CsFeP2O7 in P21/c by r²SCAN+U -> average Bader volume per Cs atom 33.7 Å^3, average Bader volume per Fe atom 7.5 Å^3, average Bader volume per P atom 2.8 Å^3, average Bader volume per O atom 15.5 Å^3
Mn2PdO6 in Pnnm by r²SCAN+U -> highest magnetic moment on any atom 2.51 μB, μ_0M 0.00 T, energy of the lowest non-ferromagnetic order relative to the ferromagnetic state -24 meV per magnetic atom